First-principles data

With LDA, we obtain for rhombohedral CoPd [#166] a total magnetic moment per formula unit of 2.15 μB.